KAuTe4 [P2/c, no. 13]; r2SCAN+rVV10; unit cell volume 423.1 Å³; number of formula units Z 2; volume per atom 35.26 Å³
Li3Cu4CoO8 [C2/m, no. 12]; r²SCAN; unit cell volume 285.4 Å³; number of formula units Z 2
delta-AuSn [P63/mmc]; vdW-DF3-opt1; unit cell volume 92.44 Å³; number of atoms in the cell 4
MnCuGa [P63/mmc]; SevenNet-l3i5 (machine-learned potential); unit cell volume 82.52 Å³; number of formula units Z 2
ordered Na0.5Li0.5H [P4/mmm, no. 123]; PET-MAD-S 1.6+D3(BJ) (machine-learned potential); unit cell volume 42.48 Å³; number of atoms in the cell 4
K3B6O10Cl [R3m, no. 160]; PBE; unit cell volume (hexagonal axes) 811.2 Å³; number of formula units Z 3; volume per atom 13.52 Å³
LiInTiO4 [Imma, no. 74]; r²SCAN; unit cell volume (28 atoms) 331.8 Å³
Fe3Co3Pt2 [Fmmm]; HSE06 (remark: doubtful: it relaxed to a cell whose proportions differ from the given one's by over 8%); unit cell volume (32 atoms) 426.0 Å³
L12-ordered PtFe3; PET-OMat-S (machine-learned potential); unit cell volume 52.23 Å³; number of formula units Z 1
Zr2AgGa [Fm-3m, no. 225]; rMS-RPBEl; unit cell volume (16 atoms) 311.9 Å³
PdAgSn8 [C222, no. 21]; PBE; unit cell volume 512.1 Å³; number of formula units Z 2; volume per atom 25.60 Å³
SnSi20As24 [C2/m, no. 12]; r2SCAN+rVV10; unit cell volume (Z = 2) 2062 Å³; volume per atom 22.91 Å³